* Ru2AlCu (R-3m): PET-OMat-S (machine-learned potential) volume of the conventional unit cell (hexagonal axes) 163.3 Å³, number of formula units Z 3
* Ni<sub>2</sub>GeSi (Pmc2<sub>1</sub>, no. 26): DFT (PBE) cell volume 103.9 Å³, number of atoms in the cell 8